DFT results

r²SCAN run on Ti3VCo2 [No. 123] finished: interband ε_2 at 0.5 eV = 58, interband ε_2 at 0.75 eV = 38, interband ε_2 at 1 eV = 25, interband ε_2 at 1.25 eV = 26, interband ε_2 at 1.5 eV = 25, interband ε_2 at 2 eV = 22
r²SCAN run on CaNi2Sn2 [No. 12] finished: N_3d(E_F) of Ca in states/(eV·Ca atom) = 0.30, N_3d(E_F) of Ni in states/(eV·Ni atom) = 0.61, N_5s(E_F) of Sn in states/(eV·Sn atom) = 0.055, N_5p(E_F) of Sn in states/(eV·Sn atom) = 0.46
OFR2 run on ordered K0.5Rb0.5HF2 [No. 97], 8 GPa finished: cell volume per atom = 11.9 Å³/atom
HSE06 run on C10H13BrO4S [No. 2] finished: computed minimum direct band gap = 4.90 eV, computed fundamental gap including spin–orbit effects = 4.90 eV
r²SCAN run on Ba6PtAu2O [No. 14] finished: electric field gradient V_zz at O = 1.15 ×10²¹ V/m², asymmetry parameter of the electric field gradient at O = 0.46, O quadrupolar coupling magnitude = 0.712 MHz, highest nuclear quadrupole resonance frequency of oxygen = 0.206 MHz
r²SCAN run on Rh3GaB [No. 194] finished: density of states at the Fermi level = 0.74 per eV per atom
HSE06 run on NaLiB2N2H10 [P-1] finished: computed energy band gap = 5.56 eV
r²SCAN run on NbSiSb [No. 129] finished: cell volume per atom = 18.3 Å³/atom